DFT results

Within r2SCAN, TmCuSi (P63/mmc, #194) is found to have a vibrational free energy (50 K) of 33 meV/atom, a vibrational free energy (100 K) of 28 meV/atom, a vibrational free energy (200 K) of 9 meV/atom, a vibrational free energy (298 K) of -21 meV/atom, a vibrational free energy (600 K) of -155 meV/atom and a vibrational free energy (1000 K) of -393 meV/atom.
paracelsian-type SrGa2Si2O8 was studied in r2SCAN, where its vibrational free energy (50 K) equals 84 meV/atom, its vibrational free energy (100 K) equals 82 meV/atom, its vibrational free energy (200 K) equals 73 meV/atom, its vibrational free energy (298 K) equals 58 meV/atom, its vibrational free energy (600 K) equals -21 meV/atom and its vibrational free energy (1000 K) equals -179 meV/atom.
Within r2SCAN+rVV10, La2ZnSe4 (Fd-3m, #227) is found to have a vibrational free energy (50 K) of 21 meV/atom, a vibrational free energy (100 K) of 14 meV/atom, a vibrational free energy (200 K) of -12 meV/atom, a vibrational free energy (298 K) of -51 meV/atom, a vibrational free energy (600 K) of -212 meV/atom and a vibrational free energy (1000 K) of -486 meV/atom.
Ga2(SeO4)3 (gallium selenate) (R-3, #148) was studied in r2SCAN, where its vibrational free energy (50 K) equals 77 meV/atom, its vibrational free energy (100 K) equals 75 meV/atom, its vibrational free energy (200 K) equals 66 meV/atom, its vibrational free energy (298 K) equals 50 meV/atom, its vibrational free energy (600 K) equals -34 meV/atom and its vibrational free energy (1000 K) equals -198 meV/atom.
Ni2CrTi3(PO4)6 (R3, #146) was studied in r2SCAN+U, where its vibrational free energy (50 K) equals 92 meV/atom, its vibrational free energy (100 K) equals 91 meV/atom, its vibrational free energy (200 K) equals 85 meV/atom, its vibrational free energy (298 K) equals 72 meV/atom, its vibrational free energy (600 K) equals 2 meV/atom and its vibrational free energy (1000 K) equals -142 meV/atom.
Within r2SCAN, Lu4Hf3O12 (P-1, #2) is found to have a vibrational free energy (50 K) of 62 meV/atom, a vibrational free energy (100 K) of 60 meV/atom, a vibrational free energy (200 K) of 50 meV/atom, a vibrational free energy (298 K) of 32 meV/atom, a vibrational free energy (600 K) of -60 meV/atom and a vibrational free energy (1000 K) of -239 meV/atom.
Within r2SCAN, CaMgF4 (C2/c, #15) is found to have a vibrational free energy (50 K) of 53 meV/atom, a vibrational free energy (100 K) of 52 meV/atom, a vibrational free energy (200 K) of 43 meV/atom, a vibrational free energy (298 K) of 25 meV/atom, a vibrational free energy (600 K) of -69 meV/atom and a vibrational free energy (1000 K) of -251 meV/atom.
BaCe(CO3)2F (R-3m) was studied in r2SCAN+U, where its vibrational free energy (50 K) equals 91 meV/atom, its vibrational free energy (100 K) equals 89 meV/atom, its vibrational free energy (200 K) equals 77 meV/atom, its vibrational free energy (298 K) equals 57 meV/atom, its vibrational free energy (600 K) equals -34 meV/atom and its vibrational free energy (1000 K) equals -205 meV/atom.
Within r2SCAN+rVV10, ordered Hg0.75Zn0.25S (P-43m, #215) is found to have a vibrational free energy (50 K) of 28 meV/atom, a vibrational free energy (100 K) of 21 meV/atom, a vibrational free energy (200 K) of -6 meV/atom, a vibrational free energy (298 K) of -43 meV/atom, a vibrational free energy (600 K) of -200 meV/atom and a vibrational free energy (1000 K) of -466 meV/atom.
Within r2SCAN, ordered Ge0.5Si0.5O2 (P3121, #152) is found to have a vibrational free energy (50 K) of 92 meV/atom, a vibrational free energy (100 K) of 91 meV/atom, a vibrational free energy (200 K) of 83 meV/atom, a vibrational free energy (298 K) of 70 meV/atom, a vibrational free energy (600 K) of -3 meV/atom and a vibrational free energy (1000 K) of -151 meV/atom.
Within r2SCAN, ZrCoP (Pnma, #62) is found to have a vibrational free energy (50 K) of 46 meV/atom, a vibrational free energy (100 K) of 44 meV/atom, a vibrational free energy (200 K) of 33 meV/atom, a vibrational free energy (298 K) of 12 meV/atom, a vibrational free energy (600 K) of -91 meV/atom and a vibrational free energy (1000 K) of -287 meV/atom.
Within r2SCAN, K3Cu2O4 (Cmcm) is found to have a vibrational free energy (50 K) of 50 meV/atom, a vibrational free energy (100 K) of 48 meV/atom, a vibrational free energy (200 K) of 34 meV/atom, a vibrational free energy (298 K) of 11 meV/atom, a vibrational free energy (600 K) of -97 meV/atom and a vibrational free energy (1000 K) of -299 meV/atom.
Within r2SCAN+U, LiMnBO3 (P-6) is found to have a vibrational free energy (50 K) of 92 meV/atom, a vibrational free energy (100 K) of 91 meV/atom, a vibrational free energy (200 K) of 84 meV/atom, a vibrational free energy (298 K) of 71 meV/atom, a vibrational free energy (600 K) of 1 meV/atom and a vibrational free energy (1000 K) of -145 meV/atom.
Within r2SCAN+rVV10, As2SO6 (P21212) is found to have a vibrational free energy (50 K) of 82 meV/atom, a vibrational free energy (100 K) of 80 meV/atom, a vibrational free energy (200 K) of 68 meV/atom, a vibrational free energy (298 K) of 51 meV/atom, a vibrational free energy (600 K) of -37 meV/atom and a vibrational free energy (1000 K) of -205 meV/atom.
Within r2SCAN+rVV10, Cs3RhO3 (Cmcm, #63) is found to have a vibrational free energy (50 K) of 36 meV/atom, a vibrational free energy (100 K) of 29 meV/atom, a vibrational free energy (200 K) of 4 meV/atom, a vibrational free energy (298 K) of -32 meV/atom, a vibrational free energy (600 K) of -181 meV/atom and a vibrational free energy (1000 K) of -438 meV/atom.
VN (I41md) was studied in r2SCAN, where its vibrational free energy (50 K) equals 88 meV/atom, its vibrational free energy (100 K) equals 88 meV/atom, its vibrational free energy (200 K) equals 85 meV/atom, its vibrational free energy (298 K) equals 77 meV/atom, its vibrational free energy (600 K) equals 21 meV/atom and its vibrational free energy (1000 K) equals -106 meV/atom.
Within r2SCAN+U, SrMn(SO4)2 (R-3, #148) is found to have a vibrational free energy (50 K) of 88 meV/atom, a vibrational free energy (100 K) of 86 meV/atom, a vibrational free energy (200 K) of 76 meV/atom, a vibrational free energy (298 K) of 59 meV/atom, a vibrational free energy (600 K) of -24 meV/atom and a vibrational free energy (1000 K) of -186 meV/atom.
Within r2SCAN, γ-calcium sulphate (P6222, #180) is found to have a vibrational free energy (50 K) of 91 meV/atom, a vibrational free energy (100 K) of 89 meV/atom, a vibrational free energy (200 K) of 80 meV/atom, a vibrational free energy (298 K) of 64 meV/atom, a vibrational free energy (600 K) of -15 meV/atom and a vibrational free energy (1000 K) of -171 meV/atom.
Mg2SnO4 (magnesium orthostannate) (Pbam, #55) was studied in r2SCAN, where its vibrational free energy (50 K) equals 71 meV/atom, its vibrational free energy (100 K) equals 70 meV/atom, its vibrational free energy (200 K) equals 64 meV/atom, its vibrational free energy (298 K) equals 50 meV/atom, its vibrational free energy (600 K) equals -26 meV/atom and its vibrational free energy (1000 K) equals -182 meV/atom.
Within r2SCAN, Co3Ir2 (C2/m) is found to have a vibrational free energy (50 K) of 29 meV/atom, a vibrational free energy (100 K) of 26 meV/atom, a vibrational free energy (298 K) of -22 meV/atom, a vibrational free energy (600 K) of -157 meV/atom and a vibrational free energy (1000 K) of -394 meV/atom.
AlCrW2O8 (P2/c, #13) was studied in r2SCAN+U, where its vibrational free energy (50 K) equals 77 meV/atom, its vibrational free energy (100 K) equals 77 meV/atom, its vibrational free energy (200 K) equals 70 meV/atom, its vibrational free energy (298 K) equals 58 meV/atom, its vibrational free energy (600 K) equals -15 meV/atom and its vibrational free energy (1000 K) equals -165 meV/atom.
Within r2SCAN, YAuGeS3 (Pnma, #62) is found to have a vibrational free energy (50 K) of 30 meV/atom, a vibrational free energy (100 K) of 25 meV/atom, a vibrational free energy (200 K) of 3 meV/atom, a vibrational free energy (298 K) of -30 meV/atom, a vibrational free energy (600 K) of -173 meV/atom and a vibrational free energy (1000 K) of -423 meV/atom.
Sr2BiNiO6 (I4/m, #87) was studied in r2SCAN+U, where its vibrational free energy (50 K) equals 53 meV/atom, its vibrational free energy (100 K) equals 51 meV/atom, its vibrational free energy (200 K) equals 39 meV/atom, its vibrational free energy (298 K) equals 18 meV/atom, its vibrational free energy (600 K) equals -84 meV/atom and its vibrational free energy (1000 K) equals -276 meV/atom.
Within r2SCAN+rVV10, CoPt3O8 (R-3m) is found to have a vibrational free energy (50 K) of 80 meV/atom, a vibrational free energy (100 K) of 79 meV/atom, a vibrational free energy (200 K) of 72 meV/atom, a vibrational free energy (298 K) of 59 meV/atom, a vibrational free energy (600 K) of -12 meV/atom and a vibrational free energy (1000 K) of -161 meV/atom.
TlAg2AsS4 (I222, #23) was studied in r2SCAN, where its vibrational free energy (50 K) equals 27 meV/atom, its vibrational free energy (100 K) equals 19 meV/atom, its vibrational free energy (200 K) equals -10 meV/atom, its vibrational free energy (298 K) equals -49 meV/atom, its vibrational free energy (600 K) equals -211 meV/atom and its vibrational free energy (1000 K) equals -486 meV/atom.
Within r2SCAN, LaNb(PO4)2(SO4) (Cc, #9) is found to have a vibrational free energy (50 K) of 90 meV/atom, a vibrational free energy (100 K) of 88 meV/atom, a vibrational free energy (200 K) of 78 meV/atom, a vibrational free energy (298 K) of 62 meV/atom, a vibrational free energy (600 K) of -18 meV/atom and a vibrational free energy (1000 K) of -177 meV/atom.
Within r2SCAN+rVV10, MgCdSe2 (Pmc21) is found to have a vibrational free energy (50 K) of 28 meV/atom, a vibrational free energy (100 K) of 22 meV/atom, a vibrational free energy (200 K) of -1 meV/atom, a vibrational free energy (298 K) of -35 meV/atom, a vibrational free energy (600 K) of -182 meV/atom and a vibrational free energy (1000 K) of -437 meV/atom.
Within r2SCAN, Cu3Au-type Zr3In is found to have a vibrational free energy (50 K) of 25 meV/atom, a vibrational free energy (100 K) of 21 meV/atom, a vibrational free energy (200 K) of -1 meV/atom, a vibrational free energy (298 K) of -34 meV/atom, a vibrational free energy (600 K) of -179 meV/atom and a vibrational free energy (1000 K) of -431 meV/atom.
Na14Cd2O9 (P-3) was studied in r2SCAN, where its vibrational free energy (50 K) equals 45 meV/atom, its vibrational free energy (100 K) equals 43 meV/atom, its vibrational free energy (200 K) equals 30 meV/atom, its vibrational free energy (298 K) equals 8 meV/atom, its vibrational free energy (600 K) equals -100 meV/atom and its vibrational free energy (1000 K) equals -301 meV/atom.
C6H6Br3N (P21/m) was studied in r2SCAN+rVV10, where its vibrational free energy (50 K) equals 188 meV/atom, its vibrational free energy (100 K) equals 186 meV/atom, its vibrational free energy (200 K) equals 176 meV/atom, its vibrational free energy (298 K) equals 163 meV/atom, its vibrational free energy (600 K) equals 99 meV/atom and its vibrational free energy (1000 K) equals -25 meV/atom.
Within r2SCAN+rVV10, Si(SO4)2 (C2/m, #12) is found to have a vibrational free energy (50 K) of 105 meV/atom, a vibrational free energy (100 K) of 104 meV/atom, a vibrational free energy (200 K) of 97 meV/atom, a vibrational free energy (298 K) of 85 meV/atom, a vibrational free energy (600 K) of 19 meV/atom and a vibrational free energy (1000 K) of -117 meV/atom.
NaNbO2 (P63/mmc, #194) was studied in r2SCAN, where its vibrational free energy (50 K) equals 68 meV/atom, its vibrational free energy (100 K) equals 67 meV/atom, its vibrational free energy (200 K) equals 61 meV/atom, its vibrational free energy (298 K) equals 48 meV/atom, its vibrational free energy (600 K) equals -28 meV/atom and its vibrational free energy (1000 K) equals -185 meV/atom.